Computed values

rVV10 gives triclinic C₁₈H₁₀Cl₂ (P1̄) (remark: doubtful: the cell isn't fully relaxed) a direction-averaged hole mass mh (harmonic mean) of 3.393 m0.
r²SCAN+rVV10 gives Hf₀.₃₁Y₀.₂₉Zr₀.₂₆Al₀.₁₄O₁.₇₈ glass (remark: a learned potential made the glass) a cv (harmonic, 100 K) of 0.154 kJ/(kg K), a cv (harmonic, 150 K) of 0.237 kJ/(kg K), a cv (harmonic, 200 K) of 0.301 kJ/(kg K), a cv (harmonic, 250 K) of 0.349 kJ/(kg K), a cv (harmonic, 300 K) of 0.384 kJ/(kg K) and a cv (harmonic, 400 K) of 0.428 kJ/(kg K).
r²SCAN+rVV10 predicts that C2/m Gd3BiO3(100) on F-43m TiCoSb(110) has an interfacial work of separation of 2.05 J/m2, a smallest cross-interface atomic separation of 1.94 Å and an interface dipole Δ of -1.31 eV.
Stillinger-Weber (force field) gives orthorhombic Cd1 Hg2 Se5 Zn2 (Imm2) a lowest optical-branch frequency at the BZ center (negative for an imaginary mode) of 41.16 1/cm.
DFT-r2SCAN predicts that triclinic Ge1 Mn1 Pt3 (P1̄) has a principal component of the electric field gradient at the manganese site of -3.18 ×10²¹ V/m², an asymmetry parameter η of the Mn EFG tensor of 0.95, a magnitude of e²qQ/h at the Mn site of 25.4 MHz, a highest-frequency Mn NQR line of 6.77 MHz, a principal component of the electric field gradient at the germanium site of 7.18 ×10²¹ V/m² and an asymmetry parameter η of the Ge EFG tensor of 0.07.
r²SCAN+rVV10 predicts that rhombohedral C1 Sc5 (R3̄m) has a r2SCAN+rVV10 work of adhesion Wad with Cu(111) of 3.31 J/m2 and a r2SCAN+rVV10 wetting ratio with Cu(111) of 0.888.
DFT-r2SCAN gives tetragonal P1 S4 Sm1 (I4₁/acd) a principal component of the electric field gradient at the phosphorus site of 0.35 ×10²¹ V/m² and an asymmetry parameter η of the P EFG tensor of 0.96.
r²SCAN+rVV10 and r²SCAN gives chalcopyrite LiGaTe₂ a position of the strongest infrared absorption band of 324 1/cm, an intensity of the strongest infrared line of 364 km/mol, a total infrared absorption intensity of 847 km/mol and a maximum polar LO phonon wavenumber of 345 1/cm.
r²SCAN+rVV10 gives monoclinic Bi2 Sn1 Te3 Y6 (C2/m) a plasma energy ħω_p of 3.74 eV, a Fermi-surface rms average of vF of 7.25 ×10⁵ m/s, an electrical resistivity times electron MFP of 26.1 ×10⁻¹⁶ Ω m², a minimum unscreened plasma frequency of 3.67 eV, a largest principal value of ωp of 3.82 eV and a ρλ product along the best axis of 25.1 ×10⁻¹⁶ Ω m².
DFT-r2SCAN predicts that Pt2IrZn (Cmmm) (on the lattice of Pt2NiZn) has a λe-ph of 0.404 and an electronic MFP λe (T = 300 K) of 7.700 nm.
DFT-r2SCAN predicts that monoclinic Al1 Ga3 N4 (Pm) has an electron DOS mass mde of 0.22 m0, an effective density of states in the conduction band at 300 K of 2.7e+18 cm⁻³, a ΔE to next CB of 2.32 eV, an effective mass of a hole (m*h) of 1.5 m0, a hole DOS effective mass of 1.9 m0 and a 300 K effective density of valence-band states NV of 6.5e+19 cm⁻³.
DFT-r2SCAN predicts that hexagonal Ir3 La2 Ru1 (P6₃/mmc) (remark: metallic, and in good metals electrons carry most of the heat) has a B/G of 3.07, a longitudinal acoustic velocity of 4.27 km s⁻¹, a vt of 2.04 km s⁻¹, a mean acoustic wave velocity of 2.29 km s⁻¹, a Debye temp. of 256 K and a κ_min of 0.65 W m⁻¹ K⁻¹.